Simulation summary

Within r²SCAN, Au₂ZnBi [P2₁/m, #11] (remark: metallic, and in good metals electrons carry most of the heat) is found to have a ratio of bulk modulus to shear modulus of 4.20, a longitudinal acoustic velocity of 2.95 km s⁻¹, a transverse wave speed cT of 1.25 km s⁻¹, a mean acoustic wave velocity of 1.42 km s⁻¹, a ΘD of 155 K and a κL,min of 0.41 W m⁻¹ K⁻¹.
NaBi₄S₇ [R3̄m, #166] was studied in r²SCAN+rVV10, where its ΔEf equals -0.5 eV per atom.
Within r²SCAN, Ba₂(HF₂)(PF₆)F₂ [P1̄, #2] is found to have a nearest-neighbour H–F distance of 1.14 Å, a nearest-neighbour P–F distance of 1.61 Å and a nearest-neighbour Ba–F distance of 2.53 Å.
Within r²SCAN+rVV10, InBr2Cl [C2] is found to have an effective mass mn* for electrons 8° away from [101] of 0.39 mₑ, an effective mass mn* for electrons 8° away from [101̄] of 0.48 mₑ and an electron m* (∥ b) of 0.53 mₑ.
Within HSE, SrPtTeO₆ [P312, #149] is found to have a calculated smallest direct gap of 4.15 eV, a calculated band gap with SOC of 3.94 eV and a calculated lowest direct energy gap with spin–orbit effects of 3.94 eV.
CuRh2O4 [Fd-3m] was studied in r²SCAN+U, where its mean Cu Bader volume equals 12.8 Å^3, its mean Rh Bader volume equals 11.4 Å^3 and its mean O Bader volume equals 10.5 Å^3.
Sr₂RhTiO₆ [Fm3̄m, #225] was studied in r²SCAN, where its mean Sr Bader volume equals 15.5 Å^3, its mean Rh Bader volume equals 10.2 Å^3, its mean Ti Bader volume equals 6.7 Å^3 and its mean O Bader volume equals 11.9 Å^3.
Within r²SCAN, Cu₂CdSiTe₂S₂ [Fmm2, #42] is found to have an electronic contribution to the dielectric constant of 8.75, an ionic dielectric constant of 3.08, a refractive index n of 2.96, a birefringence δ of 0.195, a reflectance R (hν < Eg) of 0.245 and a clamped-ion polarisability of 32.1 Å³ per formula unit.